According to r²SCAN, orthorhombic Y3GaO6 in Cmc21 has an electron Frohlich coupling of 1.85, an electron polaron binding of 131 meV, an electron polaron mass of 0.69 m_e, a hole Frohlich coupling of 4.78, a hole polaron binding of 354 meV and a mean longitudinal polar phonon of 69 meV.